Simulation summary

* TaSi in I41md: HISS unit cell volume (Z = 4) 133.6 Å³, volume per atom 16.70 Å³
* rock-salt mercury(II) selenide: r²SCAN+D3(BJ)-ATM unit cell volume 186.4 Å³, number of atoms in the cell 8